Computed values

Crystal; Symmetry; Case; Method; Remark; Result
Y5Co2Au; I4/mcm; -; r²SCAN; -; states at Fermi level with spin-orbit coupling 0.78 per eV per atom
Zn4Pt3RhLa2; P-4m2; -; r²SCAN; -; resistivity times mean free path along worst axis 21.7 ×10⁻¹⁶ Ω m²
AuPd5P; P4/mmm; -; r²SCAN; -; "plasma frequency 5.22 eV; rms Fermi velocity 6.12 ×10⁵ m/s; resistivity times mean free path 11.9 ×10⁻¹⁶ Ω m²; lowest plasma frequency 4.52 eV; highest plasma frequency 5.54 eV; resistivity times mean free path along best axis 10.8 ×10⁻¹⁶ Ω m²"
Nb2B; I4/mcm; (001) slab; r²SCAN; -; work function 4.88 eV
In2AgZr2; C2/m; -; r²SCAN; -; resistivity times mean free path along worst axis 28.2 ×10⁻¹⁶ Ω m²
AuAlS2; R-3m; -; evGW@r2SCAN; -; theoretical band gap 2.75 eV
NiZr2As; Amm2; -; r²SCAN; -; "permittivity at 633 nm (ε1) 6.8; permittivity at 633 nm (ε2) 23"
Ga3Pt3Ni2; P63/mcm; -; r²SCAN; -; states at Fermi level with spin-orbit coupling 0.39 per eV per atom
Rh2Cm2O7; Fd-3m; -; r²SCAN; -; "electrons per atom (filled shells, O 2p) 4.8; band centre from the Fermi level (filled shells, O 2p) -3.77 eV"
α-Bi2Rh; -; -; HSE06 with spin–orbit coupling; -; "undoped conductivity over relaxation time (300 K) 12 ×10¹⁸ per Ω m s; undoped conductivity over relaxation time (600 K) 22 ×10¹⁸ per Ω m s; undoped conductivity over relaxation time (900 K) 34 ×10¹⁸ per Ω m s"
Ni3Mn; R-3m; -; r²SCAN; -; "log moment slope with log volume 0.47; hydrostatic bulk modulus 186 GPa"
CsPu(AsO4)2; P-3; -; r2SCAN shifted to the HSE06 gap; -; "theoretical onset above band gap 0.09 eV; onset of direct absorption at 10 per μm 3.45 eV; direct absorption at 589 nm 0.00 per μm; efficiency of an ideal solar cell 0.5 μm thick by direct absorption 6.0 %"
SnP3; R-3m; (10-11) slab, SnP-terminated, with 2 P beneath; r²SCAN; -; work function 4.67 eV
ThV2O9Se; Pbcm; -; r²SCAN; -; "electrons per atom (filled shells, Se 4p) 2.0; band centre from the valence band top (filled shells, Se 4p) -4.58 eV; electrons per atom (filled shells, O 2p) 4.7; band centre from the valence band top (filled shells, O 2p) -2.49 eV"
amorphous As22Se40Te38; -; -; r2SCAN+rVV10; a learned potential made the glass; "density 5.017 g/cm³; Young's modulus 17.525 GPa; mean coordination 2.292; mean bond length 2.567 Å; formation energy 0.046 eV/atom"
GaMg3Ba; P21/m; -; r²SCAN; -; "quadrupole coupling size (Ga) 11.0 MHz; highest NQR line (Ga) 5.99 MHz"